Simulation summary

Crystal  Space group  Functional  Result
Ti$_{3}$VO$_{8}$  #10  r2SCAN  cell volume (Z = 1) 123.5 Å³
Cd$_{3}$Zn$_{2}$SeTe$_{4}$  #160  LDA  cell volume V (hexagonal axes, 30 atoms) 873.6 Å³; volume per atom 29.12 Å³
NaCdAsTe$_{3}$  #160  r2SCAN  volume of the unit cell (hexagonal axes, 18 atoms) 556.4 Å³
GaAl$_{3}$O$_{6}$  #148  PBEsol  cell volume V (hexagonal axes) 283.3 Å³; number of atoms in the cell 30
InI  #194  PET-OMAD-S (machine-learned potential)  unit cell volume (4 atoms) 198.1 Å³
NbWAl$_{10}$  #149  PBEsol  unit cell volume (12 atoms) 186.8 Å³; volume per atom 15.56 Å³
Cd$_{3}$MgSe$_{3}$Te  #156  PET-MAD-S 1.6 (machine-learned potential)  unit cell volume 239.2 Å³; number of formula units Z 1; volume per atom 29.90 Å³
In$_{4}$AlGa$_{3}$N$_{7}$Sb  #6  PBE  unit cell volume (16 atoms) 245.9 Å³; volume per atom 15.37 Å³
L11 PdAg  #166  PET-MAD-S 1.6 (machine-learned potential)  unit cell volume (hexagonal axes, 6 atoms) 96.19 Å³; volume per atom 16.03 Å³
IrNiSi$_{2}$  #25  r2SCAN  volume of the unit cell 50.16 Å³; number of formula units Z 1
Th$_{2}$As$_{3}$S  #51  r²SCAN+rVV10  unit cell volume 278.4 Å³; number of atoms in the cell 12
ZrIrCoZn  #216  r2SCAN  volume of the conventional unit cell (16 atoms) 235.2 Å³
In$_{6}$MoO$_{12}$  #148  r²SCAN+rVV10  conventional cell volume (hexagonal axes, 57 atoms) 694.8 Å³
ZrCd$_{2}$  #194  PBEsol  unit cell volume 246.2 Å³; number of formula units Z 4; volume per atom 20.51 Å³
Ta$_{2}$Nb$_{2}$CN  #44  PET-OMat-S (machine-learned potential)  volume of the conventional unit cell 168.5 Å³; number of atoms in the cell 12
RuAgCo$_{2}$Al$_{4}$  #139  PBEsol  conventional cell volume (Z = 2) 204.3 Å³
SrIn$_{2}$O$_{4}$  #62  HSE06  conventional cell volume 370.4 Å³; number of formula units Z 4
Ru$_{2}$CuAl  #225  r²SCAN+rVV10  unit-cell volume 205.8 Å³; number of formula units Z 4; volume per atom 12.86 Å³
Hf$_{4}$Mo  #166  r2SCAN  unit cell volume (hexagonal axes, 15 atoms) 308.8 Å³
Mo2PtNi  Pmmm  r²SCAN+rVV10  volume of the unit cell 56.30 Å³; number of formula units Z 1
MoCu$_{2}$Al  #65  PBEsol  cell volume V (8 atoms) 103.5 Å³
GaAlP$_{2}$  #115  r²SCAN+D3(BJ)  conventional cell volume 81.30 Å³; number of atoms in the cell 4
Ca3PdCu8  R3m  r2SCAN  cell volume V (hexagonal axes, 36 atoms) 564.8 Å³
Ni$_{2}$FeRuO$_{6}$  #146  r²SCAN+U  unit cell volume (hexagonal axes) 304.2 Å³; number of atoms in the cell 30